Calculated properties

formula & space group & functional & result \\
\hline
AuSe & C2/m & optB88-vdW & cell volume V 193.1 Å³; number of formula units Z 4 \\
Nb2V4InSn & P4/mmm & r2SCAN meta-GGA & cell volume V 134.2 Å³; number of formula units Z 1 \\
monoclinic Mg2CdSe3 & Cc & HSEsol & cell volume V (Z = 4) 636.5 Å³ \\
cubic Ca4Mg4Fe3H22 & P-43m & r2SCAN meta-GGA & cell volume V 292.1 Å³; number of atoms in the cell 33 \\
monoclinic HfZr2Se4 & C2/m & r2SCAN meta-GGA & cell volume V (Z = 2) 315.4 Å³ \\
trigonal InAlBP3 & P3m1 & DFT (PBEsol) & cell volume V (Z = 1) 113.4 Å³ \\
In(OH)2F & Cc & r2SCAN meta-GGA & cell volume V (24 atoms) 254.9 Å³; volume per atom 10.62 Å³ \\
Ba3WO6 & Fm-3m & r2SCAN meta-GGA & cell volume V (40 atoms) 693.6 Å³; volume per atom 17.34 Å³ \\
ZnCdGe2P2As2 & C2 & r2SCAN meta-GGA & cell volume V 359.8 Å³; number of formula units Z 2; volume per atom 22.49 Å³ \\
V3MnFe2 & Cmmm & r2SCAN meta-GGA & cell volume V 314.9 Å³; number of atoms in the cell 24; volume per atom 13.12 Å³ \\
tetragonal YScZn6 & P4/mmm & optB88-vdW & cell volume V 137.0 Å³; number of atoms in the cell 8 \\
tetragonal CaGd5Y2N8 & I4/mmm & r2SCAN meta-GGA & cell volume V (32 atoms) 484.2 Å³; volume per atom 15.13 Å³ \\
SrFePuO6 & P-31c & r2SCAN+U & cell volume V 264.1 Å³; number of atoms in the cell 18; volume per atom 14.67 Å³ \\
hexagonal Sc2AsS & P63/mmc & DFT (PBEsol) & cell volume V 149.8 Å³; number of atoms in the cell 8 \\
cubic Ti3Cu & Pm-3n & HSE06 hybrid DFT & cell volume V (8 atoms) 123.3 Å³ \\
tetragonal MgZnO2 & P-4m2 & MACE-MPA-0 (machine-learned potential) & cell volume V 49.03 Å³; number of formula units Z 1 \\
C13H16Br2Zr & P-1 & r2SCAN+rVV10 & cell volume V 684.8 Å³; number of formula units Z 2; volume per atom 10.70 Å³ \\
cubic PdFe3 & Fm-3m & SevenNet-l3i5 (machine-learned potential) & cell volume V 205.2 Å³; number of formula units Z 4; volume per atom 12.83 Å³ \\
BeZnTe2 & Pna21 & DFT (PBEsol) & cell volume V (Z = 4) 396.0 Å³ \\
Ti6Mn3TlSn2 & Cmmm & PET-OMat-S (machine-learned potential) & cell volume V (Z = 2) 399.3 Å³ \\
rhombohedral HgZrN2 & R-3m & MACE-MPA-0 (machine-learned potential) & cell volume V (hexagonal axes) 164.3 Å³; number of atoms in the cell 12 \\
rhombohedral SnGeSTe & R3m & DFT (PBEsol) & cell volume V (hexagonal axes) 300.6 Å³; number of formula units Z 3 \\
triclinic Ag2GaBSSe3 & P1 & DFT (PBEsol) & cell volume V (8 atoms) 163.2 Å³ \\
AlF3 & Pm-3m & DFT (PBE) & cell volume V (4 atoms) 48.10 Å³ \\